1. Hf2ON2 in P1: r2SCAN meta-GGA cohesion energy calculated with SO coupling 7.35 eV per atom
2. C12H30N8O6Pt in P-1: r2SCAN+rVV10 cohesion energy calculated with SO coupling 4.32 eV per atom
3. Ca3HfSi2O9 in P21/c: r2SCAN meta-GGA cohesion energy calculated with SO coupling 6.56 eV per atom
4. La2WO6 in Pbca: r2SCAN meta-GGA cohesion energy calculated with SO coupling 6.85 eV per atom
5. Cu3TaS4 in Pmn21: r2SCAN meta-GGA cohesion energy calculated with SO coupling 4.52 eV per atom